{"formula": "alpha-NbO2", "xc": "DFT-PBEsol", "unit-cell volume (96 atoms) [Å³]": 1113, "volume per atom [Å³]": 11.60}
{"formula": "InW3", "sg": "#225", "xc": "PET-MAD-S 1.6 (machine-learned potential)", "unit-cell volume (16 atoms) [Å³]": 270.2, "volume per atom [Å³]": 16.89}
{"formula": "BaPd(IO3)4", "sg": "#1", "xc": "DFT-r2SCAN", "unit-cell volume (18 atoms) [Å³]": 304.2}
{"formula": "CoGaTaS5", "sg": "#12", "xc": "r2SCAN+rVV10", "unit-cell volume (32 atoms) [Å³]": 578.9}